Q: What does r2SCAN meta-GGA give for Hf$_4$Ti$_2$Ga$_3$C$_3$ [#15]?
A: The band centre from the Fermi level (filled shells, Ga 4p) is -2.38 eV, the electrons per atom (filled shells, C 2p) is 3.3 and the band centre from the Fermi level (filled shells, C 2p) is -3.47 eV.

Q: What does r2SCAN+rVV10 give for AgInSbSe$_4$ [#74]?
A: The band centre from the Fermi level (filled shells, Sb 5s) is -9.13 eV, the electrons per atom (filled shells, Sb 5p) is 2.5, the electrons per atom (filled shells, Se 4p) is 4.6 and the band centre from the Fermi level (filled shells, Se 4p) is -2.85 eV.